formula	space group	system	theory	result
GaₓIr₁₋ₓAs (x = 0.733)	F4̄3m	disordered solid solution	r2SCAN	ΔE_mix 98.6 meV atom⁻¹; interaction parameter of mixing Ω_mix 1.008 eV per shared site; net spin moment ms 0.00 μ_B/atom; ρ 6.64 g cm⁻³; volume expansion relative to Vegard's rule 0.4 %
CdSe₁₋ₓTeₓ (x = 0.9)	P6₃mc	disordered solid solution	r2SCAN+rVV10	ΔE_mix 3.7 meV atom⁻¹; interaction parameter of mixing Ω_mix 0.083 eV per shared site; ρ 5.75 g cm⁻³; volume expansion relative to Vegard's rule -0.1 %
LaTiₓY₁₋ₓO₃ (x = 0.125)	Pnma	disordered solid solution	r2SCAN+U	ΔE_mix 11.8 meV atom⁻¹; interaction parameter of mixing Ω_mix 0.540 eV per shared site; ρ 6.01 g cm⁻³; volume expansion relative to Vegard's rule 0.2 %
W₃.₇₅Ta₁.₂₅Si₃	I4/mcm	disordered solid solution	r2SCAN	ΔE_mix -14.5 meV atom⁻¹; interaction parameter of mixing Ω_mix -0.123 eV per shared site; ρ 14.19 g cm⁻³; volume expansion relative to Vegard's rule -0.1 %
V3Si0.25Sb0.75	Pm-3n	random alloy	r2SCAN	ΔE_mix 7.1 meV atom⁻¹; interaction parameter of mixing Ω_mix 0.151 eV per shared site; net spin moment ms 0.00 μ_B/atom; ρ 7.30 g cm⁻³; volume expansion relative to Vegard's rule 0.3 %
NiSi0.75Ge0.25	Pnma	random alloy	r2SCAN	ΔE_mix 8.8 meV atom⁻¹; interaction parameter of mixing Ω_mix 0.093 eV per shared site; ρ 6.63 g cm⁻³; volume expansion relative to Vegard's rule 0.2 %